First-principles data

1. AuOF (R-3), O on F's site, in equilibrium with the phases into which the crystal would decompose: r2SCAN with HSE06 band edges formation energy with Fermi level in mid gap 1.52 eV
2. cubic NiAl (110) on top of tetragonal Ba$_{2}$OTe (001): r2SCAN+rVV10 shortest distance across 2.80 Å, interface dipole 1.80 eV
3. hexagonal Al1 Ni6 Ta1 (P6$_{3}$/mmc): r2SCAN electrons per atom (filled shells, Ta 5d) 4.1, band centre from the Fermi level (filled shells, Ta 5d) -3.57 eV, electrons per atom (filled shells, Ni 3d) 8.9, band centre from the Fermi level (filled shells, Ni 3d) -2.18 eV, electrons per atom (filled shells, Al 3p) 2.5, band centre from the Fermi level (filled shells, Al 3p) -4.43 eV
4. orthorhombic Bi1 In2 S4 (Imma): r2SCAN with spin–orbit coupling (remark: The undoped crystal's own electrons and holes change the coefficient by 10 μV/K or more up to 10²¹ per cm³ at 300 K, up to 10²¹ at 600 K and up to 10²¹ at 900 K, and the second set's often at heavier doping and lower temperature too. Those values, of which some even have their sign reversed, hang on the overlap, and on giving electrons and holes the same relaxation time. r2SCAN can close a real gap. HSE06 gives these bands no gap) undoped conductivity over relaxation time (c, 300 K) 170 ×10¹⁸ per Ω m s, undoped conductivity over relaxation time (c, 600 K) 170 ×10¹⁸ per Ω m s, undoped conductivity over relaxation time (c, 900 K) 160 ×10¹⁸ per Ω m s
5. ZrIrPdZn (F-43m), 193Ir Mössbauer spectrum: r2SCAN isomer shift against Ir metal (Ir) 1.01 mm/s, quadrupole splitting (Ir) 0.00 mm/s
6. monoclinic Ba1 F5 In1 (P2$_{1}$/c): r2SCAN electrons per atom (filled shells, F 2p) 5.7, band centre from the valence band top (filled shells, F 2p) -1.09 eV
7. Ca6AuN3 (P21/m): HSE06 computed band gap with spin-orbit coupling 0.00 eV
8. trigonal Ge1 Pd2 (P31m), Pd-site Li (Li$_{Pd}$) (11-fold site), 1 in 18: rev-vdW-DF2 (remark: doubtful: it includes the strain energy of another functional's geometry) substitution energy -0.42 eV
9. orthorhombic Ag1 Ca2 Si3(111) surface (Fmmm), terminated by 2 Si, with 2 Ca beneath: r2SCAN work function 3.96 eV
10. Ti3O5 (P2/c): r2SCAN+U elastic constant (C46) -1.1 GPa
11. trigonal B2 K3 O6 Sc1 (P-3m1): r2SCAN shifted to the HSE06 gap onset of direct absorption at 1 per μm 5.79 eV, computed onset above band gap 1.28 eV, onset of direct absorption at 10 per μm 6.21 eV, direct absorption at 589 nm 0.00 per μm, efficiency of an ideal solar cell 0.5 μm thick by direct absorption 0.0 %
12. trigonal Ir2 La3 Pt1 Sn3 (P31m), Sn-site Bi (Bi$_{Sn}$), 1 in 9: optPBE-vdW density of states within about 0.4 eV of the Fermi level 0.466 states/eV per atom
13. tetragonal Al4 Pd5 Ti1 (P4/mmm): r2SCAN bulk modulus 169 GPa
14. Al$_{0.25}$Ga$_{0.75}$As$_{0.875}$P$_{0.125}$–AlAs heterointerface (substrate: GaAs(001)): HSE06 with spin–orbit coupling electron barrier from the first layer into the second -0.143 eV, hole barrier from the first layer into the second 0.398 eV, computed first layer's gap 1.717 eV, computed second layer's gap 1.971 eV
15. tetragonal Au4 Ba2 Ga1 Ge3 (P-4m2): r2SCAN volume 22.7 Å³/atom
16. TiTa2NiSi4 (Pm): HSE06 volume 14.5 Å³/atom
17. F-43m SiGe(110) on R-3 CaSnO3(10-14): r2SCAN+rVV10 work of separation 1.90 J/m², shortest distance across 1.64 Å, interface dipole 1.11 eV
18. trigonal Bi1 Ge1 Te3 (P-31m): PET-MAD-S 1.6+D3(BJ) (machine-learned potential) shear modulus (Hill average) 13.27 GPa, Young's modulus (Hill average) 33.68 GPa, elastic constant C11 57.85 GPa, elastic constant C12 18.61 GPa, elastic constant C13 13.42 GPa, elastic constant C33 27.77 GPa
19. monoclinic Pt2 Se6 Sn1 (C2/m), +1% uniaxial strain along [010], other dimensions held: r2SCAN+D3(BJ) (remark: doubtful: a control may not isolate what it is meant to, or may not be quite as described) mean electron effective mass 0.43 m_e
20. monoclinic Pt1 S4 Sn1 (C2/m): HSE06 computed smallest direct gap 2.394 eV
21. tetragonal Ge3 Hf1 Ir4 La2 (P-4m2): r2SCAN formation energy -0.92 eV/atom
22. monoclinic In1 S2 Tl3 (C2/m): r2SCAN+rVV10 states at Fermi level with spin-orbit coupling 0.11 per eV per atom
23. Co2HfSi2 (I4/mmm), +2% biaxial strain in the (110) plane: PET-OMat-S (machine-learned potential) lowest optical phonon at the zone centre (negative if imaginary) 114.0 cm⁻¹
24. Rb2ZnI4 (P21/m), electrons: r2SCAN with spin–orbit coupling highest power factor over relaxation time (with a coefficient of at least 100 microvolt per K, 300 K) 4.9 ×10¹⁰ W/(m K² s)
25. monoclinic HfO$_{2}$, Mg-Y pair (Mg$_{Hf}$–Y$_{Hf}$): PBE0 (remark: the host may rearrange around Mg_Hf–Y_Hf(+1)) transition level above valence band (+1/0) 1.06 eV
26. rhombohedral ordered Sc$_{0.4}$In$_{0.2}$Al$_{0.4}$N (R-3m): PET-MAD-S 1.6 (machine-learned potential) bulk modulus 221 GPa
27. monoclinic GeS$_{2}$ (001) with a proustite Ag$_{3}$AsS$_{3}$ (11-20) overlayer: r2SCAN+rVV10 with HSE06 band edges valence offset (film less substrate) 2.29 eV, conduction offset (film less substrate) 0.61 eV
28. rhombohedral F6 Sr1 V1 (R-3m), spins ferromagnetic: B3LYP largest spin moment on one atom 0.944 μB
29. cubic Ag2 As1 In1 (F-43m): r2SCAN+rVV10 computed band gap 0.00 eV
30. tetragonal Bi1 Li5 Sn2 (P4/nmm), wavelength: 1550, thickness: 10: r2SCAN least plasma energy over polarisations 1.25 eV, ratio of the second-greatest to the greatest of the three principal plasma energies 1, reflectance at 1550 nm 74 %, plasmonic quality −ε1/ε2 at 1550 nm 0.94, lightness L* 82, redness a* 1
31. rhombohedral Mg2 Pb3 (R-3m): PBEsol lowest optical phonon at the zone centre (negative if imaginary) 15.90 cm⁻¹
32. monoclinic Cu2 Pd7 (C2/m): r2SCAN states at the Fermi level 1.14 per eV per atom